DFT results

Formula	Space group	System	Functional	Cell volume per atom [Å3/atom]
Ba3WO6	Fm-3m	-	r²SCAN	17.3
stannite SnHgCu2S4	-	[110] axis strained uniaxially by -2%	PET-OMat-S (machine-learned potential)	21.7
CaNaRb2F6	Fm-3m	-	PET-OMAD-S (machine-learned potential)	17.5
MoCoTa	Imma	(1,1) superlattice	PBEsol	14.4